Simulation summary

[r2SCAN] Cu3VO6 in P-1: unit cell volume = 223.0 Å³, number of formula units Z = 2, volume per atom = 11.15 Å³